Ag8 In1 Mg2 (No. 44) | DFT-r2SCAN | magnitude of CQ(In) 101 MHz | highest ν_NQR(In) 15.4 MHz
ilmenite ZnSnO3, hole self-trapping | DFT-r2SCAN | trapping energy E_trap 0.32 eV | level energy relative to the VBM (E − E_VBM) 1.17 eV | lattice distortion energy 0.85 eV | hopping activation energy Ea 0.03 eV
Pt1 Sn2 Ti6 (No. 189) | BEEF-vdW | density of electronic states g(E) within roughly 0.2 eV on either side of the Fermi level 1.001 states/eV per atom
Mn2 Nb1 P12 (No. 15), (001) surface plane, top layer P, then Mn, from the bulk band edges | DFT-r2SCAN | surface ionization potential (IP) 4.98 eV